Calculated properties

## Ge$_{2}$Sb$_{2}$Se$_{2}$Te$_{3}$ (Cm, No. 8)
MACE-MPA-0 (machine-learned potential) results
unit-cell volume: 551.5 Å³
number of formula units Z: 2

## luzonite-type In3GaAs4 (P-43m)
PW91 results
conventional cell volume: 223.7 Å³
number of formula units Z: 1
volume per atom: 27.97 Å³

## RbSb$_{2}$(C$_{2}$O$_{4}$)F$_{5}$ (P2$_{1}$2$_{1}$2$_{1}$, No. 19)
r2SCAN results
volume of the conventional unit cell: 897.1 Å³
number of atoms in the cell: 56

## NiCu$_{3}$Ga$_{4}$Al$_{4}$ (R$\bar{3}$m, No. 166)
r2SCAN results
volume of the unit cell (hexagonal axes, Z = 3): 555.1 Å³

## Mg$_{2}$AuIn (P4/mmm, No. 123)
PET-OMAD-S (machine-learned potential) results
volume of the unit cell: 76.98 Å³
number of formula units Z: 1
volume per atom: 19.24 Å³

## Pb2HgS2Cl2 (C2/m)
SevenNet-l3i5 (machine-learned potential) results
unit cell volume: 452.6 Å³
number of atoms in the cell: 14

## W$_{2}$AuSe$_{4}$ (Fd$\bar{3}$m, No. 227)
r²SCAN+rVV10 results
remark: doubtful: the cells may be in different spin or electronic states, so their differences needn't come from the stated change
cell volume (56 atoms): 1200 Å³

## C$_{4}$H$_{12}$Si (Pnma, No. 62)
PET-OMat-S+D3(BJ) (machine-learned potential) results
conventional cell volume: 627.8 Å³
number of atoms in the cell: 68
volume per atom: 9.233 Å³

## SrB2O4 (P63/mcm)
r²SCAN+rVV10 results
conventional cell volume (Z = 6): 668.2 Å³

## SnSi$_{3}$Ge$_{2}$C$_{2}$ (Cm, No. 8)
r2SCAN results
cell volume V: 265.8 Å³
number of atoms in the cell: 16
volume per atom: 16.61 Å³

## La$_{2}$NiAu$_{2}$ (C2/m, No. 12)
PBEsol results
cell volume V (Z = 4): 465.2 Å³

## Ir$_{2}$CuZn$_{8}$ (Immm, No. 71)
r2SCAN results
unit cell volume (Z = 2): 310.6 Å³

## La$_{4}$Pt$_{4}$SbAs$_{3}$ (Imm2, No. 44)
r2SCAN results
unit cell volume: 559.9 Å³
number of formula units Z: 2

## FrLiCuPo$_{2}$ (I$\bar{4}$m2, No. 119)
HISS results
conventional cell volume (10 atoms): 326.3 Å³

## PdNiSn (P$\bar{6}$2m, No. 189)
HSE06 results
conventional cell volume: 139.6 Å³
number of atoms in the cell: 9

## chalcopyrite silver gallium diselenide (I$\bar{4}$2d, No. 122)
r²SCAN+rVV10 results
conventional cell volume: 392.5 Å³
number of atoms in the cell: 16

## Sc$_{4}$Pt$_{2}$AuAg (R$\bar{3}$m, No. 166)
MACE-MPA-0 (machine-learned potential) results
volume of the unit cell (hexagonal axes): 452.3 Å³
number of atoms in the cell: 24

## TiZnAl (P6$_{3}$/mmc, No. 194)
HSE06 results
volume of the unit cell (Z = 2): 92.34 Å³

## rock-salt strontium monosulfide
revPBE results
unit cell volume: 228.5 Å³
number of atoms in the cell: 8
volume per atom: 28.56 Å³

## Cd$_{3}$HgZn$_{2}$Te$_{6}$ (Cm, No. 8)
r2SCAN results
unit cell volume: 791.6 Å³
number of atoms in the cell: 24

## BeMgSe$_{2}$ (C2, No. 5)
r2SCAN results
volume of the conventional unit cell (Z = 2): 171.8 Å³

## SbRh$_{3}$ (Pm$\bar{3}$m, No. 221)
PET-OMat-S (machine-learned potential) results
volume of the unit cell (Z = 1): 61.91 Å³

## ordered Sn$_{0.125}$Ge$_{0.75}$Si$_{0.125}$ (I$\bar{4}$2m, No. 121)
HSEsol results
volume of the conventional unit cell: 371.8 Å³
number of atoms in the cell: 16

## Ta5CN4 (Amm2)
r2SCAN results
cell volume: 217.8 Å³
number of formula units Z: 2
volume per atom: 10.89 Å³

## CuMgInF$_{6}$ (P4$_{2}$nm, No. 102)
r2SCAN results
unit cell volume: 228.2 Å³
number of atoms in the cell: 18
volume per atom: 12.68 Å³

## Mg$_{2}$MnN$_{3}$ (Cmc2$_{1}$, No. 36)
PBE results
volume of the conventional unit cell: 287.5 Å³
number of atoms in the cell: 24

## Sc2Ru3Si5 (Ibam)
r2SCAN results
unit cell volume (40 atoms): 612.0 Å³

## NaTl4O2I (I4/mcm)
r²SCAN+rVV10 results
unit cell volume (32 atoms): 828.2 Å³

## Co$_{3}$Zn$_{2}$Pb (P$\bar{3}$m1, No. 164)
PET-OMat-S (machine-learned potential) results
cell volume V (6 atoms): 81.14 Å³

## HfZrCo$_{4}$Si$_{2}$ (P4/mmm, No. 123)
r2SCAN results
unit cell volume: 104.8 Å³
number of atoms in the cell: 8

## LaZn$_{3}$O$_{4}$ (P$\bar{4}$3m, No. 215)
MACE-MPA-0 (machine-learned potential) results
unit cell volume: 119.0 Å³
number of formula units Z: 1

## Al$_{6}$PN$_{5}$ (P31m, No. 157)
PET-OMAD-S (machine-learned potential) results
unit cell volume (12 atoms): 140.8 Å³